[GGA-PBEsol] Pd₂TiMg in Cmmm: volume of the unit cell = 122.6 Å³, number of atoms in the cell = 8, volume per atom = 15.33 Å³
[r²SCAN] Ba₂AsVN₄ in P4mm: volume of the unit cell (Z = 1) = 127.1 Å³
[DFT-LDA] rock-salt YN: volume of the unit cell = 112.1 Å³, number of atoms in the cell = 8
[DFT-LDA] ZrPbO₃ in R3̄c: volume of the unit cell (hexagonal axes) = 412.1 Å³, number of atoms in the cell = 30
[r²SCAN] Sr9Cd4Bi9 in Pbam: volume of the unit cell = 1548 Å³, number of atoms in the cell = 44
[OFR2] AgLi₂AsI₆ in R3̄: volume of the unit cell (hexagonal axes) = 917.6 Å³, number of atoms in the cell = 30
[PET-OMat-S (machine-learned potential)] GaIn₂Sc₃N₆ in P3m1: volume of the unit cell = 175.2 Å³, number of atoms in the cell = 12
[r²SCAN] CuBe in Pm-3m: volume of the unit cell (2 atoms) = 19.10 Å³, volume per atom = 9.550 Å³